DFT results

Cs2N2S (No. 15)
functional: r²SCAN+rVV10
electron band mass: 1.40 m_0

Ba2ZnCd3O6 (No. 5)
functional: DFT-PBEsol
electron band mass: 0.24 m_0

(HBr)2(Se2Br2) (No. 1)
functional: r²SCAN+rVV10
electron band mass: 0.76 m_0

Zn3Hg5S8 (Pm)
functional: DFT-r2SCAN
electron band mass: 0.08 m_0

Cs2CaTe2 (No. 72)
functional: r²SCAN+rVV10
electron band mass: 0.32 m_0

HgSb4Se7 (No. 164)
functional: r²SCAN+rVV10
electron band mass: 0.14 m_0

C9H7FO2S (No. 2)
functional: r²SCAN+rVV10
electron band mass: 6.40 m_0

Cs2BaCd2O4 (No. 12)
functional: DFT-PBEsol
electron band mass: 0.38 m_0

Tl3FeCl5 (No. 97)
functional: r²SCAN+U+rVV10
electron band mass: 16.00 m_0

BaCu2SiSe3S (No. 1)
functional: r²SCAN+rVV10
electron band mass: 0.44 m_0

Rb2PaPo3 (C2/m)
functional: r²SCAN+rVV10
electron band mass: 22.00 m_0

UGeMoO6 (No. 102)
functional: r²SCAN+U
electron band mass: 2.30 m_0

MgZn3S2Te2 (R3m)
functional: DFT-r2SCAN
electron band mass: 0.18 m_0

Tl3AgMg2F9 (C2/m)
functional: DFT-r2SCAN
electron band mass: 18.00 m_0

C11H17NO (No. 5)
functional: r²SCAN+rVV10
electron band mass: 7.30 m_0

Sr3CaSO3 (No. 38)
functional: MS-PBEl
remark: doubtful
electron band mass: 0.50 m_0

RbK2TaTe4 (No. 121)
functional: r²SCAN+rVV10
electron band mass: 0.93 m_0

Na2SrV3O9 (No. 14)
functional: r²SCAN+U
electron band mass: 11.00 m_0

SrBa2PbTe4 (No. 10)
functional: DFT-r2SCAN
electron band mass: 0.41 m_0

Cd6SnS3Se4 (No. 8), lattice fixed to that of Pb6SnS3Se4
functional: DFT-PBEsol
remark: doubtful
electron band mass: 0.36 m_0

Ba3SiS4O (No. 160)
functional: TASK
electron band mass: 0.68 m_0

MgHg3Se4 (No. 121)
functional: DFT-r2SCAN
electron band mass: 0.04 m_0

RbVP2O7 (No. 14)
functional: r²SCAN+U
electron band mass: 9.00 m_0

LiYbTe2 (No. 166)
functional: BEEF-vdW
electron band mass: 0.41 m_0